In4Te4SeS [P3m1]; r2SCAN+rVV10; VB1–VB2 splitting at the VBM 0.00 eV; closest approach in energy of the next band to the lowest conduction band in the vicinity of the CBM 0.02 eV; minimum VB1–VB2 splitting over states near the VBM 0.00 eV; abs(Ec↑ − Ec↓) 0.00 eV; energy separation between the VBM and the opposite-spin valence band edge 0.00 eV
Ba2Mg3MnSb4 [#156]; r2SCAN+rVV10; VB1–VB2 splitting at the VBM 0.14 eV; closest approach in energy of the next band to the lowest conduction band in the vicinity of the CBM 0.03 eV; minimum VB1–VB2 splitting over states near the VBM 0.07 eV; abs(Ec↑ − Ec↓) 0.00 eV; energy separation between the VBM and the opposite-spin valence band edge 0.00 eV
Ac2GeI2 [R-3m]; r2SCAN+rVV10; VB1–VB2 splitting at the VBM 0.20 eV; closest approach in energy of the next band to the lowest conduction band in the vicinity of the CBM 1.89 eV; minimum VB1–VB2 splitting over states near the VBM 0.00 eV; abs(Ec↑ − Ec↓) 0.00 eV; energy separation between the VBM and the opposite-spin valence band edge 0.00 eV; electron effective mass averaged in the layer plane 0.32 m0
WSi2N4 [#194]; DFT-r2SCAN; VB1–VB2 splitting at the VBM 0.15 eV; closest approach in energy of the next band to the lowest conduction band in the vicinity of the CBM 0.00 eV; minimum VB1–VB2 splitting over states near the VBM 0.00 eV
LiHf2N3 [#63]; DFT-r2SCAN; VB1–VB2 splitting at the VBM 0.17 eV
TlFeF4 [#123]; DFT-r2SCAN; VB1–VB2 splitting at the VBM 0.82 eV; closest approach in energy of the next band to the lowest conduction band in the vicinity of the CBM 0.11 eV; minimum VB1–VB2 splitting over states near the VBM 0.76 eV
Mg2InTe2I3 [#156]; r2SCAN+rVV10; VB1–VB2 splitting at the VBM 0.00 eV; closest approach in energy of the next band to the lowest conduction band in the vicinity of the CBM 0.66 eV; minimum VB1–VB2 splitting over states near the VBM 0.00 eV; electron effective mass averaged in the layer plane 0.36 m0
Si7O13 [#4]; DFT-r2SCAN; VB1–VB2 splitting at the VBM 1.68 eV; closest approach in energy of the next band to the lowest conduction band in the vicinity of the CBM 0.36 eV; minimum VB1–VB2 splitting over states near the VBM 1.56 eV; abs(Ec↑ − Ec↓) 0.00 eV; energy separation between the VBM and the opposite-spin valence band edge 0.00 eV; larger of the average electron and hole effective masses 0.92 m0
Li4CuCl5 [#186]; r2SCAN+rVV10; VB1–VB2 splitting at the VBM 0.00 eV; closest approach in energy of the next band to the lowest conduction band in the vicinity of the CBM 0.00 eV; minimum VB1–VB2 splitting over states near the VBM 0.00 eV; abs(Ec↑ − Ec↓) 0.00 eV; energy separation between the VBM and the opposite-spin valence band edge 0.00 eV
W2SBr2 [Cmcm]; r2SCAN+rVV10; VB1–VB2 splitting at the VBM 0.69 eV; closest approach in energy of the next band to the lowest conduction band in the vicinity of the CBM 0.10 eV; minimum VB1–VB2 splitting over states near the VBM 0.51 eV; abs(Ec↑ − Ec↓) 0.00 eV; energy separation between the VBM and the opposite-spin valence band edge 0.00 eV; hole effective mass averaged in the layer plane 0.39 m0